DFT results

Task: estimate the r2SCAN, from the optical spectrum result for Ca₃Mg₂Hg₃ in P6₃/mcm.
Answer: Drude plasma frequency 3.37 eV

Task: estimate the r2SCAN, from the optical spectrum result for ReB in P-6m2.
Answer: Drude plasma frequency 6.00 eV

Q: What does PBEsol, from the optical spectrum give for SrLaTe₂ in R-3m (wavelength: 1064, thickness: 10)?
A: The Drude plasma frequency is 3.59 eV.

Q: What does r2SCAN, from the optical spectrum give for ZrZn2Ge2 in P-3m1?
A: The Drude plasma frequency is 3.42 eV.